PBEsol predicts that SiSn (space group #44) has a unit-cell volume of 226.2 Å³ and a number of formula units Z of 4.

revTPSS predicts that Fe3As (space group Pm-3n) has a volume of the unit cell (8 atoms) of 94.79 Å³.

r2SCAN+rVV10 gives RuP4O11 (space group P-1) a unit cell volume of 198.9 Å³ and a number of atoms in the cell of 16.

SevenNet-l3i5 (machine-learned potential) gives NiRhTe (space group #216) a volume of the unit cell of 214.9 Å³ and a number of formula units Z of 4.

HSE06+D3 predicts that AlSb15Br48 (space group #8) has a unit-cell volume (128 atoms) of 4114 Å³ and a volume per atom of 32.14 Å³.

r²SCAN gives Li5O2(OH) (space group #4) a volume of the unit cell of 142.9 Å³ and a number of atoms in the cell of 18.

r²SCAN gives Mo3Pd25In4 (space group #221) a unit cell volume of 491.5 Å³ and a number of atoms in the cell of 32.

r²SCAN gives SnGeCO (space group P3m1) a unit cell volume of 61.66 Å³ and a number of formula units Z of 1.

r²SCAN gives ScZr19Sb12N3Br (space group P312) a unit cell volume (Z = 1) of 740.2 Å³.

PET-OMAD-S (machine-learned potential) gives ScNbN2O (space group #65) a unit cell volume (20 atoms) of 321.3 Å³.

PBEsol predicts that BiNiPd2Te3 (space group P3m1) has a volume of the unit cell (7 atoms) of 152.3 Å³ and a volume per atom of 21.76 Å³.

rev-vdW-DF2 gives MgO (space group Fm-3m) a cell volume V of 77.41 Å³ and a number of formula units Z of 4.

PET-MAD-S 1.6 (machine-learned potential) gives BaSnN2 (space group #129) a conventional cell volume of 141.9 Å³ and a number of formula units Z of 2.

PBEsol gives LiScAlBiO6 (space group #146) a unit cell volume (hexagonal axes, 30 atoms) of 328.6 Å³.

PBEsol predicts that LaRu3Si2 (space group P6/mmm) has a unit cell volume of 97.90 Å³, a number of formula units Z of 1 and a volume per atom of 16.32 Å³.

PBE gives CeRh2Ir (space group #123) a cell volume V of 67.28 Å³, a number of formula units Z of 1 and a volume per atom of 16.82 Å³.